GW (G0W0 from HSE06) run on ZnNi₂O₄ (zinc nickel oxide) (I4₁/a) finished: distance between the two spins' valence tops = 0.95 eV, quasiparticle weight at valence top = 0.73, quasiparticle weight at conduction bottom = 0.71